DFT results

Formula  Symmetry  Theory  Result
CsCdSbSe3  Ama2  DFT-r2SCAN  volume of the unit cell 816.5 Å³; number of formula units Z 4; volume per atom 34.02 Å³
La4Pd  I4/m  DFT-r2SCAN  volume of the unit cell 330.5 Å³; number of formula units Z 2